Computed values

Formula & Space group & Method & Result \\
\hline
hexagonal MgS & P63mc & r2SCAN meta-GGA & conventional cell volume (16 atoms) 363.0 Å³ \\
cubic ZnPtScMg & F-43m & HISS & conventional cell volume (16 atoms) 272.9 Å³ \\
orthorhombic Ag4Sr2Ba & Immm & r2SCAN meta-GGA & conventional cell volume 432.7 Å³; number of atoms in the cell 14 \\
brizziite (NaSbO3) & - & CHGNet 0.3.0 (machine-learned potential) & conventional cell volume (hexagonal axes) 407.2 Å³; number of formula units Z 6 \\
AlN & Fm-3m & DFT-LDA & conventional cell volume 64.87 Å³; number of formula units Z 4 \\
monoclinic NpLiF4 & C2/c & r2SCAN meta-GGA & conventional cell volume (24 atoms) 322.1 Å³ \\
monoclinic Al8Cu3Rh & C2 & SevenNet-0 (machine-learned potential) & conventional cell volume 361.1 Å³; number of formula units Z 2 \\
orthorhombic SbP & Aem2 & PBE+D3(BJ) & conventional cell volume 192.3 Å³; number of formula units Z 4 \\
trigonal ordered Sn0.3125Ge0.6875 & P3m1 & DFT-LDA & conventional cell volume 403.2 Å³; number of atoms in the cell 16; volume per atom 25.20 Å³ \\
Ag5Ge2O6 & P-31m & r2SCAN meta-GGA & conventional cell volume 162.0 Å³; number of atoms in the cell 13 \\
rock-salt NbC & - & GGA-PBE & conventional cell volume 90.14 Å³; number of formula units Z 4 \\
orthorhombic ordered Ba0.5Sr0.5RuO3 & Amm2 & MACE-MPA-0 (machine-learned potential) & conventional cell volume 263.8 Å³; number of atoms in the cell 20; volume per atom 13.19 Å³ \\